Computed values

Within r²SCAN+rVV10, Ba6RhPd (C2/m) is found to have a B0 of 13 GPa. ZnNiPdO4 (P4_122, #91) was studied in r²SCAN+U, where its B0 equals 183 GPa. Within r²SCAN+rVV10, PbBi3 (R-3m, #166) is found to have a B0 of 38 GPa. Within r²SCAN+rVV10, Ba7Ga4As9 (Pmmn) is found to have a B0 of 43 GPa. Zr3Rh2AuAl3 (P-62m, #189) was studied in r²SCAN, where its B0 equals 154 GPa. Within r²SCAN, LaYPS (R3m) is found to have a B0 of 85 GPa. PrAsS (Pnma) was studied in r²SCAN, where its B0 equals 80 GPa. ordered ScSe0.5S0.5 (P6_3/mmc, #194) was studied in r²SCAN, where its B0 equals 99 GPa.